VCr$_{8}$ intermetallic (space group I4/mmm), (100) surface plane, 12.7-Å-thick slab
functional: HSE06
calculated band gap: 0.00 eV

palladium platinum arsenide (Pd$_{3}$PtAs$_{2}$) (space group Cmc2$_{1}$)
functional: r2SCAN
calculated band gap: 0.00 eV

ordered Cd$_{0.5}$Hg$_{0.5}$Se (space group R$\bar{3}$m)
functional: HSE12s+SOC
calculated band gap: 0.00 eV

C$_{11}$H$_{8}$Br$_{3}$HgN$_{3}$O (space group C2/m)
functional: HSE06
calculated band gap: 2.81 eV